{"formula": "I4 Li2 Sr1", "sg": "C2/m", "xc": "r²SCAN+rVV10 shifted to the HSE06 gap", "photon energy hν at the 1 per micron onset of direct absorption [eV]": 5.21, "calculated optical absorption onset relative to Eg [eV]": 0.17, "photon energy hν at the 10 per micron onset of direct absorption [eV]": 5.61, "absorption coefficient at 589 nm from direct transitions [per μm]": 0.00, "ideal solar cell efficiency for a 0.5 μm thick absorber with direct absorption only [%]": 0.0}
{"formula": "Cr2 Ge1 Ni1 O6", "sg": "R3", "case": "along: 0 0 1", "xc": "r²SCAN+U", "σ_ideal (tension ∥ c) [GPa]": 45.7, "tensile strain at maximum stress [%]": 18}
{"formula": "Ag1 In1 O5 Se1", "sg": "C2/c", "xc": "r²SCAN with spin–orbit coupling", "remark": "The undoped crystal's own electrons and holes change the coefficient by 10 μV/K or more up to 10¹⁹ per cm³ at 900 K, and the second set's often at heavier doping and lower temperature too. Those values, of which some even have their sign reversed, hang on the gap, and on giving electrons and holes the same relaxation time. r2SCAN usually makes a gap too narrow. HSE06 gives these bands a gap of 2.26 eV", "S (undoped, 600 K) [μV/K]": -825, "S (undoped, 900 K) [μV/K]": -573}
{"formula": "Bi4 S3 Se3", "sg": "Pmc2_1", "xc": "r²SCAN+rVV10 and r²SCAN", "maximum e33 over all directions [C m⁻²]": 0.29, "hydrostatic piezoelectric strain coefficient (magnitude) [pC/N]": 5.2, "largest longitudinal open-circuit electric field per unit uniaxial stress [mV m/N]": 46.2, "maximum thickness-mode electromechanical coupling coefficient k_t² [%]": 0.9, "maximum effective transverse piezoelectric coefficient e31,f [C m⁻²]": 0.24, "maximum piezoelectric energy-harvesting figure of merit (FOM) [GPa]": 0.34}